Crystal; Space group; Method; Remark; Result
O₈STe₃Y₈; P4/mmm; PET-OMAD-S+D3(BJ) (machine-learned potential); -; "conventional cell volume (20 atoms) 346.0 Å³; volume per atom 17.30 Å³"
Ga₂Sb₂Se₃Te₃; P2/m; HSE06+D3(BJ); -; "conventional cell volume 254.1 Å³; number of formula units Z 1"
Y3Sc2GaN6; C2/m; r2SCAN; -; volume of the unit cell (24 atoms) 307.5 Å³
AuCuK₂Te₂; C2/m; HSE06; -; cell volume (12 atoms) 444.9 Å³
Se₂TeZn₃; P3m1; PET-OMat-S (machine-learned potential); -; "unit-cell volume (6 atoms) 153.5 Å³; volume per atom 25.59 Å³"
SrCaCl2; R-3m; LDA; -; "unit cell volume (hexagonal axes) 401.2 Å³; number of formula units Z 3"
Al₃Fe₂Sn; Fd3̄m; PBEsol; -; cell volume V (96 atoms) 1399 Å³
HfO₄Si; Cmmm; CHGNet 0.3.0 (machine-learned potential); -; "cell volume V 123.4 Å³; number of atoms in the cell 12"
AlSb; -; MACE-MPA-0 (machine-learned potential); -; "unit-cell volume (8 atoms) 239.3 Å³; volume per atom 29.91 Å³"
Li4SrSb2; R-3m; LDA; -; "unit cell volume (hexagonal axes) 454.8 Å³; number of formula units Z 3"
BiNbSbSe₆; P1̄; r²SCAN+rVV10; -; unit cell volume (72 atoms) 1964 Å³
O₅PtSe; P1̄; r²SCAN+rVV10; -; unit cell volume (14 atoms) 166.0 Å³
B2 BrCs; -; LDA; -; "conventional cell volume 71.27 Å³; number of atoms in the cell 2"
ordered CaS₀.₅Te₀.₅; P6̄m2; LDA; -; unit-cell volume (4 atoms) 128.4 Å³
PbTe₂Zn; P4̄m2; HISS; -; cell volume (Z = 2) 292.2 Å³
BaSb₂Sr₂; Cmc2₁; PET-OMat-S (machine-learned potential); -; unit cell volume (Z = 4) 829.3 Å³
ErSiTi; P4/nmm; r2SCAN; doubtful; "unit cell volume 123.9 Å³; number of formula units Z 2"
antifluorite Li₂S; Fm3̄m; r²SCAN0; -; "unit cell volume 182.4 Å³; number of formula units Z 4"
ordered Hf₀.₂₅Zr₀.₇₅Se₂; C2/m; PET-OMat-S (machine-learned potential); -; "unit cell volume (24 atoms) 537.2 Å³; volume per atom 22.38 Å³"
SiTeZr; I4/mmm; r²SCAN+rVV10; -; "unit cell volume 275.0 Å³; number of formula units Z 4; volume per atom 22.92 Å³"
LaO₃Y; R3̄c; PW91; -; "cell volume V (hexagonal axes) 472.0 Å³; number of formula units Z 6"
AsCs₂F₆Na; Fm3̄m; r2SCAN; -; "unit cell volume 698.0 Å³; number of atoms in the cell 40"
Ag₂BiCl₆K; R3̄; PET-MAD-S 1.6 (machine-learned potential); -; unit cell volume (hexagonal axes, Z = 3) 928.8 Å³
HfRuZr; I4mm; SOGGA; -; "volume of the unit cell 108.4 Å³; number of formula units Z 2; volume per atom 18.06 Å³"